DFT results

HfO2: polar orthorhombic HfO2 with 5 H added, in charge state +1, structure 0f5d87 was studied in PBEsol, where its E − E_initial equals 0.20 eV.

A nanosheet of MoSeTe was studied in PBE (remark: doubtful), where its EA equals 3.50 eV.